compound & symmetry & case & method & remark & result \\
\hline
orthorhombic BiEu2S4 & Pnma & (100)-oriented surface, top layer S, then Eu & r2SCAN meta-GGA & - & WF 4.49 eV \\
orthorhombic AuLaOTe & Cmme & - & HSE06 hybrid DFT & - & calculated minimum vertical gap between the valence and conduction bands 1.83 eV; bandgap calculated with spin–orbit coupling (SOC) 1.00 eV; calculated lowest direct bandgap including spin-orbit interaction 1.67 eV \\
Ni6Pt5Ge & Immm & - & r2SCAN meta-GGA & - & worst-axis resistivity scaling figure of merit ρ_0 × λ 12.0 ×10⁻¹⁶ Ω m²; transport spin polarization 55 % \\
orthorhombic TaHfN2 & Pbcm & - & HSE06 hybrid DFT & - & bandgap calculated with spin–orbit coupling (SOC) 0.00 eV \\
tetragonal Au2LaSr & P4/mmm & - & r2SCAN meta-GGA & - & 450 nm reflectance 26 %; 550 nm reflectance 67 %; 633 nm reflectance 68 %; 650 nm reflectance 68 % \\
orthorhombic GaLiK2As2 & Cmce & - & r2SCAN meta-GGA & - & energy separation between the two highest valence bands 0.07 eV \\
CuNb3O8 & P21/c & - & r2SCAN meta-GGA & - & C11 193 GPa; C12 116 GPa; C13 95.5 GPa; C22 246 GPa; C23 117 GPa; C33 193 GPa \\
trigonal SnTiHfC & P-3m1 & 119Sn Mössbauer spectrum & r2SCAN meta-GGA & - & isomeric shift of Sn referred to CaSnO3 or SnO2 2.03 mm/s; quadrupole splitting ΔE_Q of Sn 2.40 mm/s; principal component of the electric field gradient at the tin site -29.0 ×10²¹ V/m²; asymmetry parameter of the electric field gradient at Sn 0.00 \\
gamma-TaNO & - & - & r2SCAN meta-GGA & - & low-frequency dielectric constant 34.4 \\
rhombohedral MnPbNa2Cl6 & R3 & - & r2SCAN+U+rVV10 shifted to the HSE06 gap & - & zero-frequency electronic refractive index 1.83; high-frequency dielectric constant 3.33; refractive index at 589 nm 1.87; long-wavelength Δn 0.009; birefringence (λ = 589 nm) 0.009; Abbe number V_d 26 \\
orthorhombic ThSi (thorium monosilicide) & Pnma & - & PBEsol + spin-orbit coupling & - & ρ (I ∥ a) at 300 K 99 μΩ·cm; b-axis resistivity at 300 K 72 μΩ·cm; c-axis resistivity at 300 K 62 μΩ·cm \\
SrGa2 & P6/mmm & +4.5% uniaxial strain along [1-100] & r2SCAN meta-GGA & - & density of states N(E) averaged over approximately E_F ± 0.2 eV 0.413 states/eV per atom; average Fermi velocity 5.654 10⁵ m/s; stress along the uniaxial loading direction (positive for tension) 4.676 GPa \\
MgScGaO4 & Imma & Ga vacancy & r2SCAN with HSE06 band edges & - & free-to-bound emission linewidth at 300 K (electron capture in charge state -2) 0.72 eV \\
tetragonal Ga3KGe & I4mm & (110)-oriented surface & r2SCAN+rVV10 & - & surface energy per unit area 0.82 J/m2 \\
monoclinic N2S3Cl2 (chlorothiodithiazyl chloride) & P21 & 2D form, 2 monolayers & HSE06+D3 & - & energy of cleavage 0.20 J/m2 \\
orthorhombic ZnMgS2 & Pmc21 & Zn-on-S antisite, 2a (0, 0.17, 0.39), allowed μ_i giving the lowest defect ΔH_f & r2SCAN with HSE06 band edges & further charges may be stable & midgap formation energy 2.81 eV \\